Simulation summary

monoclinic Ir8 La4 P7 in P2₁/m by DFT (r2SCAN) -> volume 17.8 Å³ per atom
Li2SnGeSe4 in Cm by DFT (r2SCAN) -> highest zone-centre vibration of the computed cell 340.9 cm⁻¹